At the GGA-PBEsol level, tetragonal Co2NiPt (space group P4/mmm) shows a volume of the unit cell of 46.77 Å³ and a number of atoms in the cell of 4. According to r²SCAN, tetragonal CrO6OsSn (space group P4_2nm) has a volume of the unit cell of 196.2 Å³ and a number of formula units Z of 2. At the r²SCAN level, triclinic Ca13Rh2 (space group P-1) shows a volume of the unit cell (Z = 1) of 571.8 Å³. At the r²SCAN level, trigonal As2O6Pb (space group P-31m) shows a volume of the unit cell (9 atoms) of 114.5 Å³. According to r²SCAN, monoclinic AgAl8CoNi4 (space group P2/m) has a volume of the unit cell of 188.6 Å³ and a number of formula units Z of 1. At the GGA-PBEsol level, hexagonal CuPbSc (space group P6_3mc) shows a volume of the unit cell (6 atoms) of 117.0 Å³ and a volume per atom of 19.50 Å³. According to r²SCAN, Ba3SrTa2Se9 (space group P-3m1) has a volume of the unit cell (15 atoms) of 469.3 Å³. According to r²SCAN+rVV10, orthorhombic ordered W0.5Mo0.5O3 (space group Pmn2_1) has a volume of the unit cell (16 atoms) of 196.1 Å³. According to vdW-DF-cx, In3SbTe6 (space group R3m) has a volume of the unit cell (hexagonal axes, 30 atoms) of 944.7 Å³ and a volume per atom of 31.49 Å³. At the GGA-PBEsol level, NaCl-type yttrium arsenide shows a volume of the unit cell of 190.0 Å³ and a number of atoms in the cell of 8. At the r²SCAN level, trigonal B4N3P (space group P3m1) shows a volume of the unit cell (8 atoms) of 57.77 Å³. At the GGA-PBEsol level, tetragonal Ag4CoNi2Pt (space group I4mm) shows a volume of the unit cell (Z = 2) of 226.2 Å³.